Simulation summary

formula	space group	theory	total magnetic moment per atom [μ_B/atom]
KTaSe2	P-6m2, #187	HSE06	0.0